| formula | space group | theory | result |
|---|---|---|---|
| triclinic NaCr4Tc(CO)20(C2HNF2)3(CN)F2 | P1 | r2SCAN+rVV10 | unit cell volume 930.2 Å³; number of atoms in the cell 68 |
| HfZrBr2Cl6 | P1 | PBE+D3(BJ) | unit cell volume 287.7 Å³; number of formula units Z 1 |
| hexagonal Ni$_{3}$In$_{2}$Ge | P6/mmm, hexagonal | AM05 | unit cell volume 94.78 Å³; number of formula units Z 1 |
| Fe5NiRh6 | Cmmm | DFT (r2SCAN) | unit cell volume (Z = 2) 318.7 Å³; volume per atom 13.28 Å³ |
| tetragonal BaMg$_{3}$La$_{2}$ | P4/mmm, tetragonal | OFR2 | unit cell volume 199.8 Å³; number of atoms in the cell 6; volume per atom 33.30 Å³ |
| trigonal Hf$_{7}$C$_{6}$O$_{2}$ | P$\bar{3}$m1, trigonal | DFT (r2SCAN) | unit cell volume 193.9 Å³; number of formula units Z 1 |
| tetragonal RuNiGa$_{2}$ | P4/mmm, tetragonal | PET-OMat-S (machine-learned potential) | unit cell volume (4 atoms) 52.83 Å³; volume per atom 13.21 Å³ |
| trigonal Hf$_{2}$ZrW$_{3}$N$_{6}$ | P3, trigonal | BEEF-vdW | unit cell volume 141.5 Å³; number of formula units Z 1; volume per atom 11.79 Å³ |